PBEsol on HSE06 bands + SOC predicts that LiZrIrPb (#216) has a hole mobility at 300 K (mean over directions) of 99.19 cm²/(V s).